- calcite-type CMgO₃, element: C, hole: whole: r2SCAN, with a whole hole first inflection point of the C K-edge with a full core hole 289.1 eV, position of the first C K-edge XANES peak (full core hole) 289.5 eV, absorption cross-section at the first C K-edge peak with a full core hole 9.800 Mb, C K-edge XANES main peak position with a full core hole 289.5 eV